Simulation summary

Crystal & Space group & Method & Remark & Result \\
\hline
Li₆Mg & R3̄, rhombohedral & r2SCAN+rVV10 & - & unit cell volume (hexagonal axes, Z = 3) 436.8 Å³ \\
ordered Cd₀.₅Hg₀.₅Te & P4̄m2, tetragonal & MACE-MPA-0 (machine-learned potential) & - & volume of the unit cell 147.6 Å³; number of atoms in the cell 4; volume per atom 36.89 Å³ \\
Au₂NiAg & F4̄3m, cubic & r2SCAN meta-GGA & - & unit cell volume (16 atoms) 253.0 Å³ \\
Hf₄ZrSe₈Te₂ & P3m1, trigonal & rev-vdW-DF2 & - & conventional cell volume 388.7 Å³; number of formula units Z 1 \\
MnZnCo₂Se₄ & P4̄2m, tetragonal & MACE-MPA-0 (machine-learned potential) & doubtful: it relaxed to a cell whose proportions differ from the given one's by over 8% & cell volume V (8 atoms) 166.1 Å³ \\
Sc₂Cu₂Sn & Cmmm, orthorhombic & r2SCAN+SOC & - & unit cell volume (10 atoms) 181.5 Å³ \\
Cu2SnS3 & Cc & PET-OMAD-S (machine-learned potential) & - & volume of the conventional unit cell 468.4 Å³; number of atoms in the cell 24 \\
pyrite-type RuTe₂ & - & DFT (PBEsol) & - & unit cell volume 259.1 Å³; number of atoms in the cell 12; volume per atom 21.59 Å³ \\
NpCl₄ & I4₁/amd, tetragonal & r2SCAN meta-GGA & - & unit cell volume (Z = 4) 533.3 Å³; volume per atom 26.66 Å³ \\
C4H8Cl2CuN2O4 & C2/c & r2SCAN+rVV10 & - & volume of the unit cell (Z = 4) 868.6 Å³ \\
ordered Ba₀.₅Ca₀.₅ & P6₃/mmc, hexagonal & PET-MAD-S 1.6 (machine-learned potential) & - & unit-cell volume (4 atoms) 210.2 Å³ \\
V₃Te₂ & I4/mmm, tetragonal & r2SCAN+D3(BJ) & - & volume of the conventional unit cell 189.1 Å³; number of atoms in the cell 10; volume per atom 18.91 Å³ \\